Calculated properties

Crystal & Space group & Method & Splitting of the conduction edge between the spins by G0W0 from HSE06 with spin-orbit coupling [eV] & Band gap by G0W0 from HSE06 with spin-orbit coupling [eV] & Margin from the conduction edge up to the lowest empty d level by G0W0 from HSE06 with spin-orbit coupling [eV] \\
\hline
Ni2GeO4 & Fd-3m & spin-polarised G0W0@HSE06 (with r2SCAN+U's spin-orbit coupling added) & 0.00 & 4.78 & 0.90 \\